{"formula": "triclinic V₂W₃", "sg": "P1̄, #2", "xc": "r2SCAN", "volume of the conventional unit cell [Å³]": 148.2, "number of formula units Z": 2, "volume per atom [Å³]": 14.82}
{"formula": "rock-salt ScAs", "sg": "Fm-3m", "xc": "PBEsol", "cell volume V [Å³]": 158.4, "number of formula units Z": 4}
{"formula": "Co4RhPt", "sg": "C2", "xc": "r2SCAN", "volume of the conventional unit cell [Å³]": 146.9, "number of atoms in the cell": 12}
{"formula": "rhombohedral BaCaPCl", "sg": "R3m, #160", "xc": "r2SCAN", "conventional cell volume (hexagonal axes, Z = 3) [Å³]": 364.9}
{"formula": "Li5La2Ni2N4", "sg": "I4/mmm", "xc": "PBE", "unit-cell volume (26 atoms) [Å³]": 393.9}
{"formula": "orthorhombic MnNiF₄", "sg": "Cmmm, #65", "xc": "PBEsol", "unit cell volume [Å³]": 142.7, "number of formula units Z": 2, "volume per atom [Å³]": 11.89}
{"formula": "cubic PtBiS", "sg": "P2₁3, #198", "xc": "PBEsol", "cell volume [Å³]": 248.8, "number of formula units Z": 4}
{"formula": "monoclinic RbBi₄Se₇", "sg": "C2/m, #12", "xc": "r²SCAN+rVV10", "conventional cell volume [Å³]": 1561, "number of formula units Z": 4}